Simulation summary

With DFT-HSE06, we obtain for rhombohedral LuFrS2 in R-3m, No. 166 a unit cell volume (hexagonal axes) of 345.1 Å³, a number of atoms in the cell of 12 and a volume per atom of 28.76 Å³.